Calculated properties

compound  symmetry  functional  real permittivity ε′ at 633 nm  imaginary dielectric function ε2(633 nm)
AuAg2Ca2  C2/m  DFT-r2SCAN  -6.8  12
Ti2Nb3Al3  Pmmm  DFT-r2SCAN  -3.2  21
Mg2ZnGa2  Amm2  DFT-r2SCAN  -22  32
GaAuPd2  P4/mmm  DFT-r2SCAN  -7.2  12
RhLaAs  P-6m2  DFT-r2SCAN  -1.7  19
Sn3Pd4Ca2Ge  P-4m2  DFT-r2SCAN  -12  9.0
Y6Ge3SeS2  C2/m  DFT-r2SCAN  4.6  9.9
Sr2Ag3Zn4Ga  P-4m2  DFT-r2SCAN  -19  17
Ta4BSe5  C2/m  DFT-r2SCAN  12  16
Ga3Ni2Sc  P6/mmm  DFT-r2SCAN  6.1  17
Ga3Cu2Sr  Cmcm  DFT-r2SCAN  1.2  30
Sn4PtPdSr2  Amm2  DFT-r2SCAN  2.8  14
SrC6  P63/mmc  DFT-r2SCAN  -7.8  1.4
Mn2NbTi  P4/mmm  DFT-r2SCAN  17  30
NiPt2Si  Fmmm  DFT-r2SCAN  0.26  30
CoFe7  Immm  DFT-r2SCAN  -1.5  19
AuPd6Te  Fm-3m  DFT-r2SCAN  -6.0  23
RuTi3Zr2  R-3m  DFT-r2SCAN  5.4  27
Pt2Y6Te3S  C2/m  r2SCAN+rVV10  6.4  4.2
Au3Zn2Ga2  C2/m  DFT-r2SCAN  -17  20
Zn2Au5Ag5  C2/m  DFT-r2SCAN  -18  3.9
ZnCo2  I4/mmm  DFT-r2SCAN  -4.7  16
La3N2  R-3m  r2SCAN+rVV10  -0.59  6.4
Pd3HfSc2Ge3  Amm2  DFT-r2SCAN  5.1  19
Ni21Sb2P6  Fm-3m  DFT-r2SCAN  3.7  16
Al3Cu3Zr2Hf  Amm2  DFT-r2SCAN  3.4  22
La3Rh3Ga2  Cmcm  DFT-r2SCAN  0.16  19
PbPt2Ac  Pmma  DFT-r2SCAN  -3.4  21
BaPd8P4  I4/m  DFT-r2SCAN  -7.1  15
GaPtLa2  P21/m  DFT-r2SCAN  -6.3  12
tau-phase Ni21Tm2B6  -  DFT-r2SCAN  -4.0  17
Ir2RuHf  P4/mmm  DFT-r2SCAN  -6.6  23